{"compound": "SnGe3S8", "space_group": "I-42m", "method": "r2SCAN+D3(BJ)-ATM", "unit-cell volume (24 atoms) [Å³]": 559.6}
{"compound": "MgZnSi", "space_group": "F-43m", "method": "r²SCAN", "volume of the unit cell [Å³]": 211.3, "number of atoms in the cell": 12}
{"compound": "RuTlF6", "space_group": "R-3m", "method": "HSE", "volume of the unit cell (hexagonal axes, 24 atoms) [Å³]": 423.4}
{"compound": "Ca2FeO3", "space_group": "P-3m1", "method": "r2SCAN+rVV10", "unit cell volume [Å³]": 72.80, "number of atoms in the cell": 6}
{"compound": "VCo3B2", "space_group": "P6/mmm", "method": "r²SCAN", "cell volume V [Å³]": 56.88, "number of atoms in the cell": 6}
{"compound": "ScAgCuSi", "space_group": "F-43m", "method": "HSE", "unit cell volume [Å³]": 252.0, "number of atoms in the cell": 16}
{"compound": "LaScGaN3", "space_group": "I4mm", "method": "PET-OMAD-S (machine-learned potential)", "unit-cell volume (Z = 2) [Å³]": 159.6, "volume per atom [Å³]": 13.30}
{"compound": "V2Ru3Pt", "space_group": "I4_1/amd", "method": "r²SCAN", "volume of the unit cell (24 atoms) [Å³]": 329.3}
{"compound": "Al4GaAs5", "space_group": "I-4", "method": "r²SCAN", "unit-cell volume [Å³]": 457.1, "number of formula units Z": 2}
{"compound": "LaAgZn3", "space_group": "Cmcm", "method": "r²SCAN", "unit cell volume [Å³]": 403.0, "number of formula units Z": 4}
{"compound": "Cs2CuSbF6", "space_group": "P4/mmm", "method": "GGA-PBEsol", "cell volume V [Å³]": 193.9, "number of atoms in the cell": 10, "volume per atom [Å³]": 19.39}
{"compound": "Nb3Ru", "space_group": "Pm-3n", "method": "GGA-PBEsol", "unit cell volume (8 atoms) [Å³]": 132.6}
{"compound": "Mo3Pt2NiSi3", "space_group": "P3m1", "method": "BEEF-vdW", "cell volume V [Å³]": 149.5, "number of formula units Z": 1, "volume per atom [Å³]": 16.62}
{"compound": "molybdenum(VI) sulfide", "space_group": "Pnma", "method": "r2SCAN+rVV10", "volume of the conventional unit cell [Å³]": 390.2, "number of atoms in the cell": 16}
{"compound": "GaSe", "space_group": "I4/mcm", "method": "GGA-PBEsol", "unit cell volume (Z = 8) [Å³]": 355.7, "volume per atom [Å³]": 22.23}
{"compound": "BaLi4P2", "space_group": "R-3m", "method": "HSE", "volume of the conventional unit cell (hexagonal axes) [Å³]": 397.5, "number of formula units Z": 3}
{"compound": "Co4Ga", "space_group": "I4/m", "method": "optPBE-vdW", "cell volume (10 atoms) [Å³]": 114.0, "volume per atom [Å³]": 11.40}
{"compound": "NbSi5C6", "space_group": "P3m1", "method": "GFN1-xTB (tight binding)", "conventional cell volume (Z = 1) [Å³]": 140.5}
{"compound": "L12 PtAu3", "method": "r2SCAN+rVV10", "cell volume (Z = 1) [Å³]": 66.56}
{"compound": "Hf2Te3SCl4", "space_group": "Cm", "method": "r2SCAN+D3(BJ)", "conventional cell volume [Å³]": 541.6, "number of atoms in the cell": 20}
{"compound": "wurtzite-derived Zn2PN3", "method": "PET-OMAD-S (machine-learned potential)", "volume of the unit cell [Å³]": 249.9, "number of atoms in the cell": 24}
{"compound": "MgIn5O8", "space_group": "F-43m", "method": "r2SCAN-L", "unit cell volume (56 atoms) [Å³]": 765.5}
{"compound": "Pd8NiPt3", "space_group": "P1", "method": "r²SCAN", "remark": "doubtful", "cell volume V [Å³]": 178.3, "number of atoms in the cell": 12}
{"compound": "Rb4OF2", "space_group": "Pbam", "method": "r2SCAN+rVV10", "unit-cell volume [Å³]": 331.2, "number of atoms in the cell": 14}